A (150) slab of Sn<sub>2</sub>RhLa (Cmcm, no. 63) (2 Rh termination above Sn) was studied in r2SCAN meta-GGA, where its mean in-plane tensile surface stress equals 0.9 N/m.
A (10-11) slab of AlGaO<sub>2</sub> (R-3m, no. 166) (a half layer of Ga termination above O) was studied in r2SCAN meta-GGA, where its mean in-plane tensile surface stress equals 1.0 N/m.
The (001) surface of WO3 (P4/nmm) (ending in half a plane of O over W) was studied in r2SCAN meta-GGA, where its mean in-plane tensile surface stress equals 2.4 N/m.
A (101) slab of SnFeZnO<sub>4</sub> (Imma, no. 74) (a half layer of Fe termination above Zn) was studied in r2SCAN meta-GGA, where its mean in-plane tensile surface stress equals -0.7 N/m.
Within r2SCAN meta-GGA, a (10-14) slab of Cu<sub>3</sub>Ni (R-3m, no. 166) (Cu3Ni termination above Cu3Ni) is found to have a mean in-plane tensile surface stress of 2.0 N/m.
The (10-11) surface of Ba2Zn2Bi2O (P63/mmc) (ending in half a plane of BaZn2 over O) was studied in r²SCAN+rVV10, where its mean in-plane tensile surface stress equals 0.1 N/m.
Within r2SCAN meta-GGA, a (101) slab of ZrCuSiAs-type ZnLaAsO (La termination above ZnO) is found to have a mean in-plane tensile surface stress of 0.5 N/m.
Within r2SCAN meta-GGA, a (001) slab of GaSrTeO<sub>5</sub> (C2/c, no. 15) (a half layer of Te termination above O) is found to have a mean in-plane tensile surface stress of -0.6 N/m.
A (010) slab of Au<sub>4</sub>Sr<sub>3</sub>Si<sub>4</sub> (Immm, no. 71) (Au4Sr3Si4 termination above Au4Sr3Si4) was studied in r2SCAN meta-GGA, where its mean in-plane tensile surface stress equals 0.7 N/m.
The (010) surface of Cs3NaPt2(CN)8·3H2O (C2/c) (ending in Pt2C8N6 over 2 N) was studied in r²SCAN+rVV10, where its mean in-plane tensile surface stress equals 0.1 N/m.
Within r²SCAN+rVV10, a (001) slab of PuSbTe (P4/nmm, no. 129) (Te termination above Pu) is found to have a mean in-plane tensile surface stress of 1.6 N/m.
The (101) surface of Ba2IrO4 (I41/acd) (ending in O over BaO and Ir) was studied in r2SCAN meta-GGA, where its mean in-plane tensile surface stress equals 0.0 N/m.
Within r²SCAN+rVV10, a (110) slab of SnAg<sub>2</sub>TeSe<sub>2</sub> (Cmc2<sub>1</sub>, no. 36) (AgSnTeSe termination above Ag) is found to have a mean in-plane tensile surface stress of 0.5 N/m.
Within r2SCAN meta-GGA, the (100) surface of B2 TaRu (Pm-3m) (ending in half a plane of Ru over Ta) is found to have a mean in-plane tensile surface stress of 3.1 N/m.
Within r2SCAN meta-GGA, Heusler DyPd₂Sn(110) (DyPd₂Sn termination above DyPd₂Sn) is found to have a mean in-plane tensile surface stress of 2.7 N/m.
A (100) slab of Ca<sub>2</sub>Sb<sub>2</sub>O<sub>2</sub>Se<sub>3</sub> (C2/m, no. 12) (a half layer of Se termination above Ca) was studied in r2SCAN meta-GGA, where its mean in-plane tensile surface stress equals 0.0 N/m.
Within r2SCAN meta-GGA, a (10-11) slab of Al<sub>5</sub>Ba<sub>4</sub> (P6<sub>3</sub>/mmc, no. 194) (Ba termination above Al (out of 3 Al), Ba, Al, Al, Ba, 2 Al (out of 3 Al) and Ba) is found to have a mean in-plane tensile surface stress of 1.0 N/m.
The (10-10) surface of La9Al3O2 (P-3m1) (ending in half a plane of LaAl over 2 La) was studied in r2SCAN meta-GGA, where its mean in-plane tensile surface stress equals 1.0 N/m.
Within r2SCAN meta-GGA, a (100) slab of AuBe5-type Cu<sub>5</sub>Zr (a half layer of Cu termination above 2 Cu) is found to have a mean in-plane tensile surface stress of 1.6 N/m.
Within r²SCAN+rVV10, a (001) slab of C<sub>8</sub>H<sub>4</sub>N<sub>4</sub>O<sub>2</sub>Pb (C222<sub>1</sub>, no. 20) (2 H termination above O) is found to have a mean in-plane tensile surface stress of -0.1 N/m.
A (210) slab of silver fluoborate (Pnma, no. 62) (F termination above F, F and AgBF) was studied in r2SCAN meta-GGA, where its mean in-plane tensile surface stress equals 0.6 N/m.
Within r2SCAN meta-GGA, a (10-11) slab of Al<sub>3</sub>NiNb<sub>2</sub> (P6<sub>3</sub>/mmc, no. 194) (a half layer of Ni termination above 2 Al) is found to have a mean in-plane tensile surface stress of 2.3 N/m.
A (101) slab of Sr<sub>5</sub>Si<sub>3</sub> (I4/mcm, no. 140) (a half layer of Sr termination above Sr and Si) was studied in r2SCAN meta-GGA, where its mean in-plane tensile surface stress equals 0.5 N/m.
Within r2SCAN meta-GGA, the (111) surface of Ni2ZnGe (Fm-3m) (ending in half a plane of Zn over Ni) is found to have a mean in-plane tensile surface stress of 2.1 N/m.
Within r²SCAN+rVV10, a (111) slab of Sr<sub>4</sub>As<sub>2</sub>Te (Fd-3m, no. 227) (a half layer of As termination above Te) is found to have a mean in-plane tensile surface stress of -0.1 N/m.
The (1-20) surface of Ti8O15 (P-1) (ending in half a plane of O over O, O, half a plane of O and 2 O) was studied in r²SCAN+U, where its mean in-plane tensile surface stress equals 0.5 N/m.